crystal & space group & system & functional & remark & result \\
\hline
YAuS2 & R-3m & Y vacancy & r²SCAN+rVV10 with HSE06 band edges & further charges may be stable & (+1/−2) thermodynamic transition level above the valence band edge 0.88 eV; (+1/−2) thermodynamic transition level below the conduction band edge 1.88 eV; (−2/−3) thermodynamic transition level above the valence band edge 1.24 eV; (−2/−3) thermodynamic transition level below the conduction band edge 1.52 eV \\
rhombohedral Sc₂InS & No. 166 & -1.5% [11̄00] uniaxial strain & r2SCAN & - & volume 20.7 Å³ per atom \\